Simulation summary

With PET-OMat-S (machine-learned potential), we obtain for LaHfRh2 in P4/mmm a unit cell volume (4 atoms) of 80.26 Å³ and a volume per atom of 20.07 Å³.
With PET-MAD-S 1.6 (machine-learned potential), we obtain for Fr3CuAg2Bi2 in C2/m a unit cell volume of 627.2 Å³ and a number of atoms in the cell of 16.
Calculations on SnTiTe4 in P-3m1 with r2SCAN+rVV10 yield a unit cell volume of 181.7 Å³ and a number of formula units Z of 1.
Calculations on Lu3BiS6 in P2_1/m with r2SCAN+rVV10 yield a unit cell volume of 499.8 Å³ and a number of formula units Z of 2.
Calculations on Sn4SSeTe2 in Pmm2 with MS-B86bl yield a unit cell volume of 233.5 Å³ and a number of formula units Z of 1.
Calculations on Ta2Sn in I4/mmm with r²SCAN yield a unit cell volume of 113.8 Å³ and a number of formula units Z of 2.
With r²SCAN, we obtain for double perovskite Sr2ErRuO6 a unit cell volume (Z = 2) of 269.8 Å³ and a volume per atom of 13.49 Å³.
With r²SCAN, we obtain for BaTa2Se4 in Cmm2 a unit cell volume (28 atoms) of 703.4 Å³.
Calculations on PtGaGe in F-43m with r²SCAN yield a unit cell volume (12 atoms) of 212.5 Å³.
With r²SCAN, we obtain for TaGe2 in P4/nmm a unit cell volume (Z = 2) of 101.4 Å³.
Calculations on AgCuCdGeSe4 in I-4 with PBEsol yield a unit cell volume (Z = 2) of 385.4 Å³.
With r²SCAN, we obtain for PdIn in P63/mmc a unit cell volume of 80.96 Å³ and a number of formula units Z of 2.
Calculations on NaCaAs in F-43m with optB86b-vdW yield a unit cell volume of 328.7 Å³ and a number of atoms in the cell of 12.
Calculations on MgZn4Te4S in I-4 with PET-MAD-S 1.6 (machine-learned potential) yield a unit cell volume of 546.6 Å³ and a number of formula units Z of 2.
Calculations on PtBr2 in Pa-3 with LDA yield a unit cell volume of 255.6 Å³ and a number of atoms in the cell of 12.
With PET-MAD-S 1.6 (machine-learned potential), we obtain for Al3GaN4 in P-43m a unit cell volume of 85.42 Å³ and a number of formula units Z of 1.
Calculations on Zr6FeSn2 in P-62m with r²SCAN yield a unit cell volume of 192.7 Å³ and a number of atoms in the cell of 9.
Calculations on ZrTi3N4 in C2/m with PBE yield a unit cell volume of 164.3 Å³, a number of formula units Z of 2 and a volume per atom of 10.27 Å³.
With BEEF-vdW, we obtain for HfTaRh6 in P4/mmm a unit cell volume (Z = 1) of 121.4 Å³.
Calculations on WRh2Cu in Fmmm with PET-MAD-S 1.6 (machine-learned potential) yield a unit cell volume (Z = 4) of 219.3 Å³.
Calculations on cubic garnet Li3Nd3Te2O12 with r²SCAN yield a unit cell volume of 1995 Å³, a number of formula units Z of 8 and a volume per atom of 12.47 Å³.
With PET-MAD-S 1.6 (machine-learned potential), we obtain for HfS2 in Pa-3 a unit cell volume (12 atoms) of 246.8 Å³.
With MACE-MPA-0 (machine-learned potential), we obtain for TiTaO4 in I-4m2 a unit cell volume (Z = 2) of 150.5 Å³.
With r²SCAN, we obtain for LaV2Ag in Cmmm a unit cell volume of 345.1 Å³ and a number of formula units Z of 4.
Calculations on GeSi2O6 in C222 with PBE yield a unit cell volume of 268.4 Å³ and a number of formula units Z of 2.
Calculations on AgZn2AlTe4 in I-42m with r2SCAN+rVV10 yield a unit cell volume (16 atoms) of 466.6 Å³.
With SevenNet-0+D3(BJ) (machine-learned potential), we obtain for Pb5Hf3Ti2O15 in R3m a unit cell volume (hexagonal axes) of 1020 Å³ and a number of atoms in the cell of 75.
Calculations on Ca2Mn3O5 in Cmmm with PBE+U yield a unit cell volume (20 atoms) of 271.0 Å³.
Calculations on BeZnGe2N4 in Ama2 with PBEsol yield a unit cell volume (Z = 4) of 329.4 Å³.
Calculations on ordered PbS0.8Se0.2 in C2/m with PBE yield a unit cell volume (20 atoms) of 551.3 Å³ and a volume per atom of 27.56 Å³.
Calculations on Lu3Se2S2 in P-1 with r²SCAN yield a unit cell volume of 165.5 Å³ and a number of formula units Z of 1.
Calculations on CmHf6TaO16 in P1 with r²SCAN yield a unit cell volume of 288.7 Å³ and a number of atoms in the cell of 24.